Compound	Space group	Method	Remark	Magnetic moment per formula unit [μB]
hexagonal Pu2Co intermetallic	P-62m	r2SCAN	doubtful: it relaxed to a cell whose proportions differ from the given one's by over 8%; another spin order may be lower	10.55